GdSiO (C2/m, No. 12) by r²SCAN -> unit cell volume 213.7 Å³, number of formula units Z 4